Calculated properties

monoclinic HfMg₄SiO₈ (C2/m, No. 12) by DFT-PBE => volume of the unit cell (28 atoms) 306.7 Å³
hexagonal SnMg₇ (P6̄m2, No. 187) by DFT-PBEsol => unit cell volume 179.9 Å³, number of formula units Z 1, volume per atom 22.49 Å³
Pb2SSe (P4/mmm) by DFT-PBEsol => unit-cell volume 107.9 Å³, number of atoms in the cell 4
orthorhombic Cs₂Ge₂O₃ (Pnma, No. 62) by DFT-r2SCAN => unit cell volume (Z = 4) 661.6 Å³
rhombohedral NiCrO₃ (R3̄, No. 148) by CHGNet 0.3.0 (machine-learned potential) => cell volume V (hexagonal axes, Z = 6) 298.5 Å³, volume per atom 9.951 Å³
ZrCo5 (F-43m) by DFT-PBEsol => unit cell volume (Z = 4) 291.0 Å³
orthorhombic NiCa (Cmcm, No. 63) by DFT-r2SCAN => volume of the unit cell 174.4 Å³, number of atoms in the cell 8
hexagonal pentafluorophosphorane (P6₃/mmc, No. 194) by rev-vdW-DF2 => volume of the unit cell (Z = 2) 163.9 Å³, volume per atom 13.66 Å³
monoclinic Al₄W (Cm, No. 8) by OFR2 => volume of the conventional unit cell 473.1 Å³, number of formula units Z 6
orthorhombic GeSSe (I2₁2₁2₁, No. 24) by DFT-r2SCAN => unit cell volume (Z = 4) 313.8 Å³, volume per atom 26.15 Å³
monoclinic Mn₆W₂MoSi₃ (C2/m, No. 12) by DFT-PBEsol => unit-cell volume (Z = 2) 283.3 Å³
Cl (Pbca) by DFT (LDA) (remark: doubtful: it relaxed to a cell whose proportions differ from the given one's by over 8%) => unit cell volume 339.3 Å³, number of atoms in the cell 16